Simulation summary

Within PET-OMAD-S (machine-learned potential), Pd4Au3Sn2 (space group C2/m) is found to have a unit cell volume of 297.6 Å³ and a number of formula units Z of 2.

Within DFT-LDA, Heusler LuCu2In (space group Fm-3m) is found to have a unit cell volume (Z = 4) of 259.3 Å³.

In2Al3NAs4 (space group R3m) was studied in PET-MAD-S 1.6 (machine-learned potential), where its unit cell volume (hexagonal axes, 30 atoms) equals 668.4 Å³ and its volume per atom equals 22.28 Å³.

Within vdW-DF-C09, Ba$_{4}$Ag (space group Pm-3m, No. 221) is found to have a unit cell volume of 248.2 Å³ and a number of atoms in the cell of 5.

Within r²SCAN+rVV10, CrNbRuSe$_{6}$ (space group Pc, No. 7) is found to have a unit cell volume (72 atoms) of 1478 Å³.

MgZrIrIn (space group F-43m, No. 216) was studied in r²SCANh, where its unit cell volume (16 atoms) equals 284.9 Å³ and its volume per atom equals 17.81 Å³.

Within DFT (PBEsol), PtGe$_{2}$ (space group Fm-3m, No. 225) is found to have a unit cell volume (Z = 4) of 215.8 Å³.

Mg$_{3}$Ir$_{2}$PtIn$_{3}$ (space group P-62m, No. 189) was studied in SevenNet-l3i5 (machine-learned potential), where its unit cell volume equals 162.1 Å³ and its number of atoms in the cell equals 9.

Within DFT (r2SCAN), InCl3 (space group C2/m) is found to have a unit cell volume of 449.6 Å³, a number of atoms in the cell of 16 and a volume per atom of 28.10 Å³.

Within rVV10, Ga4Se3S (space group Cm) is found to have a unit cell volume (16 atoms) of 396.9 Å³.

Within PET-MAD-S 1.6 (machine-learned potential), Nb$_{4}$CN$_{3}$ (space group P-3m1, No. 164) is found to have a unit cell volume (Z = 1) of 86.91 Å³ and a volume per atom of 10.86 Å³.

Within DFT (r2SCAN), Mg$_{2}$SnSiP$_{4}$ (space group I-4, No. 82) is found to have a unit cell volume (16 atoms) of 366.4 Å³.